| formula | space group | functional | remark | result |
|---|---|---|---|---|
| K2TaNbO6 | R3m | DFT (r2SCAN) | - | cell volume (hexagonal axes) 385.5 Å³; number of atoms in the cell 30 |
| WGd2O6 | P212121 | r²SCAN+U | - | cell volume 500.8 Å³; number of formula units Z 4 |
| CoMg2O4 | Fd-3m | r²SCAN+U | - | cell volume (Z = 8) 575.1 Å³ |
| Pd12Hf2TiSc | I4/mmm | SOGGA | - | cell volume 479.4 Å³; number of formula units Z 2 |
| cubic Ag2O | Pn-3m | DFT (PBE) | - | cell volume (6 atoms) 111.3 Å³; volume per atom 18.55 Å³ |
| Ti3Si | Pm-3n | MACE-MPA-0 (machine-learned potential) | - | cell volume (8 atoms) 121.0 Å³ |
| BaScMn4O7 | C2 | PBE+U | - | cell volume 362.4 Å³; number of formula units Z 2; volume per atom 13.94 Å³ |
| Y2ZnGeO6 | R-3 | hybrid DFT (HSE06) | - | cell volume (hexagonal axes) 335.4 Å³; number of atoms in the cell 30 |
| W14TaHf | Cmmm | DFT (r2SCAN) | - | cell volume 519.7 Å³; number of formula units Z 2; volume per atom 16.24 Å³ |
| In2CuSe3I | Cm | DFT (r2SCAN) | - | cell volume 406.8 Å³; number of atoms in the cell 14 |
| carbon ditelluride (CTe2) | Cmce | DFT (LDA) | doubtful: it relaxed to a cell whose proportions differ from the given one's by over 8% | cell volume (12 atoms) 332.7 Å³ |
| VWCl5 | Cm | r²SCAN+U | - | cell volume 342.3 Å³; number of formula units Z 2 |
| Co5Ti | F-43m | EAM (force field) | - | cell volume (Z = 4) 298.4 Å³; volume per atom 12.43 Å³ |
| IrCa2O4 | Cmce | DFT (r2SCAN) | - | cell volume (Z = 4) 356.5 Å³ |
| GaIn2ScO6 | R3 | PW91 | - | cell volume (hexagonal axes) 361.3 Å³; number of formula units Z 3 |
| PtBa3P | P21/c | r²SCAN+rVV10 | - | cell volume (Z = 4) 686.2 Å³; volume per atom 34.31 Å³ |